DFT results

WCo3 (space group P-6m2, #187)
functional: r²SCAN+DMFT at 600 K with a fixed double counting
DMFT-calculated visible light transmission (VLT) through a 10 nm metal layer: 15 %
band gap in the paramagnetic state (DMFT optics): 0.0 eV
ratio of DMFT to DFT optical spectral weight up to 0.5 eV: 86 %
DMFT absorption coefficient at 5000 nm: 37.0 per μm
reflectance at a wavelength of 5000 nm from dynamical mean-field theory: 88 %
DMFT solar absorptance of a flat surface: 29.1 %

HoFe2B2 (space group I4/mmm)
functional: r²SCAN+DMFT at 600 K with a fixed double counting
remark: 4f levels left out
DMFT-calculated visible light transmission (VLT) through a 10 nm metal layer: 22 %
band gap in the paramagnetic state (DMFT optics): 0.0 eV
ratio of DMFT to DFT optical spectral weight up to 0.5 eV: 75 %
DMFT absorption coefficient at 5000 nm: 31.9 per μm
reflectance at a wavelength of 5000 nm from dynamical mean-field theory: 88 %
DMFT solar absorptance of a flat surface: 43.9 %